Formula & Space group & System & Functional & Remark & Result \\
\hline
MgAg5Ga2 & I4/mmm, #139 & - & r2SCAN meta-GGA & - & C_abs/V of a small sphere in water (400–700 nm) 20 μm²/μm³; C_abs/V of a small sphere in water (700–1350 nm) 1.5 μm²/μm³ \\
CuSi2P3 & Imm2, #44 & temperature: 600 K & r2SCAN meta-GGA & - & frequency ω at which the normalized cumulative κL of 100 nm grains reaches 50% 100 cm^-1; frequency ω at which the normalized cumulative κL of 100 nm grains reaches 90% 205 cm^-1 \\
Cs2TlHCl6 & I4mm, #107 & - & r²SCAN+rVV10 & - & dNN(H–Cl) 1.30 angstrom; dNN(Tl–Cl) 2.50 angstrom; dNN(Cs–Cl) 3.62 angstrom \\
C12H20Cl2N2OPt & P-1 & - & r²SCAN+rVV10 & - & m*_DOS (electrons) 6.6 m_e; effective density of states in the conduction band at 300 K 4.2e+20 per cm³; spacing of the two lowest CBs 0.03 eV; hole eff. mass 36 m_e; mh* (DOS) 16 m_e; Nv at 300 K 1.6e+21 per cm³ \\
Ba3MgPu2O9 & P-3m1, #164 & - & r2SCAN meta-GGA & - & convex hull distance ΔE_hull 5 meV/atom; cohesive energy 5.79 eV atom⁻¹; crystallographic density Dx 7.72 g/cm³; SOC-corrected formation energy -3.186 eV atom⁻¹ \\
hexagonal LaBr3(10-10) on hexagonal AcBr3(10-10) & - & - & r²SCAN+rVV10 & - & ideal work of separation 0.513 J/m^2; shortest interfacial contact distance 3.11 angstrom; dipole-induced potential shift at the interface 0.172 eV \\
ThCr2Si2-type SmIr2Si2 & - & - & DFT (PBEsol) & without LO-TO splitting & ω_max(Γ) 445 cm^-1 \\
YAgMgF6 & P4_2nm, #102 & - & r2SCAN meta-GGA & signs depend on the cell's orientation & optical-phonon contribution to the Pockels tensor element r51 0.71 pm/V; optical-phonon contribution to the Pockels tensor element r33 -0.80 pm/V; optical-phonon contribution to the Pockels tensor element r13 0.59 pm/V \\